Cu2Al (Immm)
functional: PET-MAD-S 1.6 (machine-learned potential)
remark: doubtful: it relaxed to a cell whose proportions differ from the given one's by over 8%
unit-cell volume (Z = 2): 73.58 Å³

Hf2CoSi2 (C2/m)
functional: MACE-MPA-0 (machine-learned potential)
unit-cell volume: 309.8 Å³
number of atoms in the cell: 20

CuAu-I-type Ga2SbAs
functional: r²SCAN
unit-cell volume: 103.1 Å³
number of formula units Z: 1
volume per atom: 25.79 Å³

LiTiRhPb (F-43m)
functional: PET-OMAD-S (machine-learned potential)
unit-cell volume (16 atoms): 252.4 Å³

Ag2NiO2 (C2/m)
functional: r²SCAN
unit-cell volume: 119.3 Å³
number of atoms in the cell: 10
volume per atom: 11.93 Å³

Al3PSb2 (P3m1)
functional: AM05
unit-cell volume: 315.3 Å³
number of atoms in the cell: 12

Ge2Sb2S5 (Cm)
functional: WC
unit-cell volume: 413.3 Å³
number of atoms in the cell: 18

SrN3Br (P2_1/m)
functional: BEEF-vdW
unit-cell volume (Z = 2): 194.7 Å³

Ba2GeO4 (I4/mmm)
functional: PET-MAD-S 1.6 (machine-learned potential)
unit-cell volume (Z = 2): 208.2 Å³
volume per atom: 14.87 Å³

CsCuS (Pnma)
functional: r2SCAN+rVV10
unit-cell volume (12 atoms): 322.2 Å³

inverse Heusler Fe2CoSi
functional: AM05
unit-cell volume (16 atoms): 168.4 Å³
volume per atom: 10.53 Å³

Cs2MnVI6 (Fm-3m)
functional: r2SCAN+U
unit-cell volume (40 atoms): 1586 Å³

PdCo5 (P-6m2)
functional: EAM (force field)
unit-cell volume (6 atoms): 71.27 Å³
volume per atom: 11.88 Å³

ordered BeZnSe0.5S1.5 (C2)
functional: PBEsol
unit-cell volume: 274.7 Å³
number of atoms in the cell: 16

LiPF6 (Fm-3m)
functional: LDA
unit-cell volume (32 atoms): 360.2 Å³

Ca3Ag3As2P (P-62c)
functional: PBEsol
unit-cell volume: 362.3 Å³
number of atoms in the cell: 18

Bi2Fe2O5 (P3)
functional: r2SCAN+U+rVV10
unit-cell volume (27 atoms): 368.8 Å³

Y2Ga2AlN5 (R3m)
functional: SevenNet-0 (machine-learned potential)
unit-cell volume (hexagonal axes): 344.1 Å³
number of atoms in the cell: 30
volume per atom: 11.47 Å³

Ru4CoAl5 (P4/mmm)
functional: PET-OMat-S (machine-learned potential)
unit-cell volume: 132.2 Å³
number of atoms in the cell: 10

W3Pb (Pm-3n)
functional: PBEsol
unit-cell volume: 136.2 Å³
number of formula units Z: 2

GaSe (C2/m)
functional: MACE-MPA-0+D3(BJ) (machine-learned potential)
remark: doubtful: it relaxed to a cell whose proportions differ from the given one's by over 8%
unit-cell volume (Z = 4): 210.0 Å³
volume per atom: 26.25 Å³

RhNiCu (Fmm2)
functional: PET-OMat-S (machine-learned potential)
unit-cell volume: 151.5 Å³
number of formula units Z: 4
volume per atom: 12.62 Å³

LaFe2PN (Cmcm)
functional: r²SCAN
unit-cell volume: 267.7 Å³
number of formula units Z: 4

Ga4SnTe7 (Pmn2_1)
functional: r2SCAN+rVV10
unit-cell volume: 796.6 Å³
number of formula units Z: 2